{"formula": "rhombohedral Ga₆BAs₇", "sg": "R3m", "xc": "GFN1-xTB (tight binding)", "conventional cell volume (hexagonal axes) [Å³]": 942.0, "number of atoms in the cell": 42}